Calculated properties

Within DFT-r2SCAN, rhombohedral Ce2Ir7 (No. 166) is found to have a volume of 17.7 Å³ per atom. Within DFT-r2SCAN, tetragonal Fe13Co3 (No. 123) is found to have a magnetisation of 2.51 T and a spin polarisation at Fermi level of -48 %. monoclinic Sr2GaSbO6 (No. 14) was studied in DFT-r2SCAN, where its quadrupole coupling size (Ga) equals 1.83 MHz, its highest NQR line (Ga) equals 1.02 MHz, its field gradient Vzz (Sb) equals 0.39 ×10²¹ V/m², its field gradient's asymmetry (Sb) equals 0.51, its quadrupole coupling size (Sb) equals 5.08 MHz and its highest NQR line (Sb) equals 1.46 MHz. CuZn2AlS4 (I-42m) was studied in Meep, on r²SCAN+rVV10 with the gap of HSE06, where its wire-grid extinction ratio at 365 nm equals 1.2 dB and its wire-grid transmittance at 365 nm equals 95 %. Within DFT-r2SCAN, hexagonal Mg4IrPtIn2 (No. 187) is found to have a formation energy of -0.49 eV per atom. P4/mmm TiAl(110) on P21/c ZnAs2(100) was studied in r²SCAN+rVV10 with HSE06 band edges (remark: this method failed a lab check: a barrier's change between two metals on one substrate), where its electron barrier equals 0.24 eV and its hole barrier equals 0.64 eV. Within DFT-HSE06, cubic Rb2NiCl6 (No. 225) is found to have a calculated least direct gap of 1.68 eV and a calculated band gap with spin-orbit coupling of 1.63 eV. hexagonal Pd3Pt3Zn (No. 176) was studied in DFT-r2SCAN, where its states at the Fermi level per eV per atom of its element (Pd 4d) equals 1.18, its states at the Fermi level per eV per atom of its element (Pt 5d) equals 1.59 and its states at the Fermi level per eV per atom of its element (Zn 3d) equals 0.012. Within r²SCAN+D4, SrCu2O2 (I41/amd) (+1.6% uniaxial strain along [110]) is found to have an energy relative to the unstrained cell of 0.688 meV/atom and a uniaxial stress, positive in tension of 0.951 GPa. Within DFT-r2SCAN, orthorhombic CuTiVS4 (No. 51) (remark: the magnetic order is undecided) is found to have a net magnetic moment of 0.28 μB per atom. Within r²SCAN+rVV10 with HSE06 band edges, a LiH (100)/BaO (100) junction is found to have a valence offset (film less substrate) of 0.154 eV and a conduction offset (film less substrate) of 0.890 eV. Within DFT-r2SCAN, trigonal Ir4Cu2Ga9 (No. 157) is found to have a density of 10.79 g/cm³, an energy above competing phases of 33 meV/atom, a cohesive energy of 4.50 eV/atom and a states at Fermi level of 0.26 per eV per atom. monoclinic tricobalt tetrasulfide (Co3S4) (No. 12) was studied in DFT-r2SCAN, where its plasma frequency equals 1.31 eV, its rms Fermi velocity equals 1.98 ×10⁵ m/s, its resistivity times mean free path equals 62.6 ×10⁻¹⁶ Ω m², its lowest plasma frequency equals 0.90 eV, its highest plasma frequency equals 1.80 eV and its resistivity times mean free path along best axis equals 36.7 ×10⁻¹⁶ Ω m². Within DFT-r2SCAN, orthorhombic AgBiZrS4 (No. 74) is found to have an elastic constant (C11) of 99.2 GPa, an elastic constant (C12) of 38.3 GPa, an elastic constant (C13) of 46.7 GPa, an elastic constant (C22) of 89.2 GPa, an elastic constant (C23) of 59.4 GPa and an elastic constant (C33) of 93.7 GPa. monoclinic niobium dioxide (NbO2) (No. 12) was studied in HSE06 + spin-orbit coupling, where its undoped Seebeck coefficient (best conducting, 300 K) equals 62 μV/K, its undoped Seebeck coefficient (best conducting, 600 K) equals -246 μV/K, its undoped Seebeck coefficient (best conducting, 900 K) equals -204 μV/K, its undoped Seebeck coefficient (second, 300 K) equals -400 μV/K, its undoped Seebeck coefficient (second, 600 K) equals -28 μV/K and its undoped Seebeck coefficient (second, 900 K) equals -53 μV/K. Within r²SCAN with HSE06 band edges, interstitial S in MgZn3S4 (I-42m) is found to have a transition level above valence band (+2/+1) of 0.27 eV, a transition level below conduction band (+2/+1) of 3.35 eV, a transition level above valence band (+1/0) of 0.55 eV, a transition level below conduction band (+1/0) of 3.07 eV, a transition level above valence band (0/-2) of 3.36 eV and a transition level below conduction band (0/-2) of 0.25 eV.